Simulation summary

According to HSE06, PtBa2Li2O6 (R-3m) has a calculated E_g (direct) of 0.91 eV.
At the r2SCAN level, WSn3O6 (R-3) shows an E_form of -1.7 eV/atom.
According to PBEsol, Be2LiNaP2 (P-3m1) (lattice parameters set to NaLiBe2As2 values) has a wavenumber of the lowest-lying optical phonon at the Brillouin zone centre (negative if imaginary) of 103.5 cm^-1, an average high-frequency dielectric constant of 8.636 and a long-wavelength refractive index n_∞ averaged over polarisation directions of 2.939.
At the SevenNet-0 (machine-learned potential) level, AuInSn (R3m) shows an E_form of -0.1 eV/atom.
According to r2SCAN, Mn hopping between interstitial positions in orthorhombic disilicon dinitride oxide (neutral, unpaired electrons: 3) (remark: In HSE06 the form with 5 unpaired electrons is 0.12 eV lower, and its own barrier is 0.47 eV) has a migration energy (E_m) parallel to [0 0 1] of 0.50 eV, an upper limit of the migration energy within the (1 0 0) plane of 2.61 eV and an upper-bound migration barrier for 3D percolation of 3.11 eV.
According to r2SCAN, B2 HgMn has a manganese 3d density of states at the Fermi energy per eV per manganese atom of 0.51 and a mercury 5d density of states at the Fermi energy per eV per mercury atom of 0.016.
At the r2SCAN level, CrEuTeO6 (P-31c) (T/K = 600) shows a frequency below which phonons contribute 50% of κ_L of 68 cm^-1 and a frequency below which phonons contribute 90% of κ_L of 239 cm^-1.
At the r2SCAN level, Cu2Nb8O21 (C2/m) shows a pressure derivative of the band gap of 6.8 meV/GPa, a calculated band gap volume deformation potential of -1.54 eV, a calculated logarithmic volume derivative of the minimum direct bandgap of -1.40 eV and a bulk modulus −V(∂P/∂V) of 225 GPa.
At the HSE06+D3(BJ) level, tin ditelluride (SnTe2) (P63mc) shows a calculated energy band gap of 0.0 eV.
According to GFN1-xTB (tight binding), ZrTi3S8 (R-3m) (at 6 GPa) has a wavenumber of the lowest-lying optical phonon at the Brillouin zone centre (negative if imaginary) of -31.20 cm^-1.
According to r2SCAN, KCaBe2B2O6F (P-31c) (T/K = 300) has a lattice contribution to the thermal conductivity parallel to a of 5.3 W/m-K, a lattice thermal conductivity along the b axis of 5.3 W/m-K and a lattice thermal conductivity κ_l in the c direction of 3.2 W/m-K.
At the r²SCAN+rVV10 and r²SCAN level, Al2InSb3 (Cc) shows a highest longitudinal piezoelectric constant e of 0.10 C/m², a longitudinal d_max of 1.3 pC/N, a highest piezoelectric d constant for shear deformation of 2.3 pC/N, an absolute value of the hydrostatic piezoelectric charge coefficient of 0.0 pC/N, a maximum g_33 over all directions of 11.5 mV m/N and a highest thickness coupling coefficient k_t² of 0.1 %.
According to HSE06 with spin–orbit coupling, electrons in the conduction band of ε-vanadyl phosphate (Cc) has a Seebeck coefficient (1e+18 cm⁻³ doping, 300 K) of -638 μV/K, a Seebeck coefficient (1e+19 cm⁻³ doping, 300 K) of -441 μV/K, a Seebeck coefficient (1e+20 cm⁻³ doping, 300 K) of -255 μV/K and a Seebeck coefficient (1e+21 cm⁻³ doping, 300 K) of -131 μV/K.
At the r2SCAN level, ZnB3As3Se (R3m) (temperature: 300) shows a κ_L along c at room temperature (r2SCAN-BTE) of 27.85 W/m-K.
According to r²SCAN+U, Co2BiO6 (P-31m) has a G of 86.0 GPa, a Young's modulus of elasticity of 224 GPa, a ν of 0.31, a crystallographic density D_x of 7.65 g/cm³, a bulk modulus −V(∂P/∂V) of 189 GPa and an A^U of 0.13.
At the r²SCAN+U level, LiVF3 (R3c) shows a T_C of 10 K, a magnetic transition temperature (MFA) of 14 K, a Curie-Weiss temperature θ_CW of 14 K, a spin-wave bandwidth of 4.8 meV, a spin-wave stiffness constant D of 5.8 meV Å² and a magnetic exchange stiffness (A_ex) of 0.13 pJ/m.